Computed values

r2SCAN+rVV10 predicts that L12 Co3Ti [No. 221] (remark: doubtful) has a unit cell volume (4 atoms) of 45.68 Å³.
r2SCAN+rVV10 gives Sc2GeF8 [No. 12] a unit cell volume of 656.5 Å³ and a number of atoms in the cell of 44.
rev-vdW-DF2 gives Sn3Se2S4 [No. 2] a unit cell volume (9 atoms) of 217.4 Å³.
DFT (PBE) gives Ni6PtFe [No. 123] a unit cell volume of 93.27 Å³ and a number of atoms in the cell of 8.
DFT (PBEsol) predicts that hexagonal nickel monotelluride has a unit cell volume (Z = 2) of 70.78 Å³.
HSE06 hybrid DFT gives Y2TlCl7 [No. 8] a unit cell volume of 611.8 Å³ and a number of formula units Z of 2.
r2SCAN meta-GGA predicts that Cu2CdAlTe4 [Fmm2] has a unit cell volume of 913.9 Å³, a number of formula units Z of 4 and a volume per atom of 28.56 Å³.
PET-OMat-S (machine-learned potential) predicts that Nb6HfN7 [No. 166] has a unit cell volume (hexagonal axes, Z = 3) of 468.8 Å³.
SevenNet-0 (machine-learned potential) predicts that Cu2Pt5NiFe4 [No. 139] has a unit cell volume of 320.2 Å³ and a number of atoms in the cell of 24.
PET-MAD-S 1.6 (machine-learned potential) predicts that cadmoselite (cadmium(II) selenide) has a unit cell volume (Z = 2) of 115.4 Å³.
DFT (PBEsol) gives AlIn4As4Sb [No. 82] a unit cell volume of 562.1 Å³ and a number of atoms in the cell of 20.
PBE+U predicts that Ca2FeNiO5 [Ima2] has a unit cell volume (Z = 4) of 447.1 Å³.
revTPSS predicts that IrSc2Mg [No. 123] has a unit cell volume of 80.30 Å³ and a number of formula units Z of 1.
r2SCAN meta-GGA predicts that ZnSrSi [No. 194] has a unit cell volume of 142.7 Å³ and a number of atoms in the cell of 6.
r2SCAN meta-GGA gives MgGeBi2 [No. 122] a unit cell volume of 548.5 Å³ and a number of atoms in the cell of 16.
BEEF-vdW gives HgIn2S4 [Fd-3m] a unit cell volume of 1374 Å³, a number of atoms in the cell of 56 and a volume per atom of 24.54 Å³.
r2SCAN meta-GGA predicts that Na2SrPbS4 [I-42m] has a unit cell volume (16 atoms) of 416.1 Å³.
DFT-LDA predicts that Zn3CdMg2O6 [No. 156] has a unit cell volume of 117.6 Å³ and a number of formula units Z of 1.
r2SCAN+rVV10 gives Y3NaTe4 [No. 65] a unit cell volume (Z = 2) of 470.4 Å³.
r2SCAN+rVV10 gives ScAgSe2 [No. 186] a unit cell volume of 187.8 Å³ and a number of atoms in the cell of 8.
DFT (PBEsol) gives MnSr2O3 [No. 71] a unit cell volume of 170.6 Å³ and a number of atoms in the cell of 12.
DFT (PBEsol) predicts that FeCu2Ca3O6 [No. 123] has a unit cell volume of 139.0 Å³ and a number of atoms in the cell of 12.
MACE-MPA-0 (machine-learned potential) predicts that Cu3Fe5 [No. 139] has a unit cell volume of 191.2 Å³, a number of atoms in the cell of 16 and a volume per atom of 11.95 Å³.
HSE06 hybrid DFT predicts that Mo5W3 [No. 69] has a unit cell volume of 498.3 Å³, a number of atoms in the cell of 32 and a volume per atom of 15.57 Å³.